Sc6P2OS3 in No. 12
functional: r2SCAN
Re(ε) at 633 nm: -0.38
imaginary relative permittivity (2nk) at 633 nm: 3.6

ScPd2AgGa2 in No. 164
functional: r2SCAN
Re(ε) at 633 nm: -9.1
imaginary relative permittivity (2nk) at 633 nm: 11

La6SbAs3Se2 in No. 12
functional: r2SCAN+rVV10
Re(ε) at 633 nm: 9.0
imaginary relative permittivity (2nk) at 633 nm: 4.8

Sr4Fe3O10 in I4/mmm
functional: r2SCAN+U
Re(ε) at 633 nm: 3.2
imaginary relative permittivity (2nk) at 633 nm: 3.4

La2PdAg3 in No. 25
functional: r2SCAN
Re(ε) at 633 nm: -4.6
imaginary relative permittivity (2nk) at 633 nm: 9.7

Mg3AuGa3 in C2/m
functional: r2SCAN
Re(ε) at 633 nm: -4.2
imaginary relative permittivity (2nk) at 633 nm: 28

Y3NbPt12 in No. 123
functional: r2SCAN
Re(ε) at 633 nm: 16
imaginary relative permittivity (2nk) at 633 nm: 37

ordered Ba0.5Sr0.5Cu2 in No. 71
functional: r2SCAN
Re(ε) at 633 nm: -3.8
imaginary relative permittivity (2nk) at 633 nm: 12

Bi5O2S5 in No. 12
functional: r2SCAN
Re(ε) at 633 nm: 15
imaginary relative permittivity (2nk) at 633 nm: 5.9

Sr2RhPt3Sb4 in No. 115
functional: r2SCAN
Re(ε) at 633 nm: -2.5
imaginary relative permittivity (2nk) at 633 nm: 10

SrAgIn in No. 44
functional: r2SCAN
Re(ε) at 633 nm: -7.3
imaginary relative permittivity (2nk) at 633 nm: 21

MgIn11 in P4/mmm
functional: r2SCAN
Re(ε) at 633 nm: -42
imaginary relative permittivity (2nk) at 633 nm: 16

Zr4O in No. 148
functional: r2SCAN
Re(ε) at 633 nm: 0.96
imaginary relative permittivity (2nk) at 633 nm: 24

Mg4Pd5Ag in No. 123
functional: r2SCAN
Re(ε) at 633 nm: -8.9
imaginary relative permittivity (2nk) at 633 nm: 12

CrNiRhPt in No. 47
functional: r2SCAN
Re(ε) at 633 nm: -3.8
imaginary relative permittivity (2nk) at 633 nm: 41

half-doped LSMO (SrLaMn2O6) in No. 121
functional: r2SCAN+U
Re(ε) at 633 nm: 1.4
imaginary relative permittivity (2nk) at 633 nm: 4.4

YCo4Si in No. 187
functional: r2SCAN
Re(ε) at 633 nm: -10
imaginary relative permittivity (2nk) at 633 nm: 23

FeCoAl2 in No. 139
functional: r2SCAN
Re(ε) at 633 nm: 0.94
imaginary relative permittivity (2nk) at 633 nm: 21

Ni4ZnIn in No. 12
functional: r2SCAN
Re(ε) at 633 nm: -5.4
imaginary relative permittivity (2nk) at 633 nm: 13

CaLaAu2 in Amm2
functional: r2SCAN
Re(ε) at 633 nm: -7.1
imaginary relative permittivity (2nk) at 633 nm: 8.4

Pt5Zn2Sn in Pbam
functional: r2SCAN
Re(ε) at 633 nm: -16
imaginary relative permittivity (2nk) at 633 nm: 32

Y2Rh5SiB2 in No. 127
functional: r2SCAN
Re(ε) at 633 nm: 5.9
imaginary relative permittivity (2nk) at 633 nm: 18

SrAlGe in P-6m2
functional: r2SCAN
Re(ε) at 633 nm: 9.3
imaginary relative permittivity (2nk) at 633 nm: 6.3

Sc2CoNiAl in Imm2
functional: r2SCAN
Re(ε) at 633 nm: 0.40
imaginary relative permittivity (2nk) at 633 nm: 23